{"compound": "MnZr₂Se₄", "space_group": "C2/m", "system": "element: Mn", "method": "r2SCAN+U+V (U and V by linear response)", "highest r2SCAN+U+V on-site magnetic moment [Bohr magnetons]": 4.52}